Computed values

Calculations on MgCu4In (F-43m) with the RPA on formation and cohesion (on r2SCAN's orbitals) (remark: from fcc In) yield a formation energy in the random phase approximation of -0.128 eV atom⁻¹.